compound	symmetry	functional	r2SCAN+SOC band gap [eV]
Tl2GeF6 (thallium hexafluorogermanate)	P-3m1, No. 164	r²SCAN + SOC	5.08
Cl6CoSc	C2, No. 5	r²SCAN + SOC	1.84
C10H8N2O2	Pc, No. 7	r²SCAN + SOC	3.30
C3H5ClN4O4	P21/c	r²SCAN + SOC	2.12
AtHORa2	C2/m, No. 12	r²SCAN + SOC	2.98